Calculations on tetragonal B2NP [#115] with DFT-r2SCAN yield a harmonic mean of the directional hole effective masses of 0.276 m0.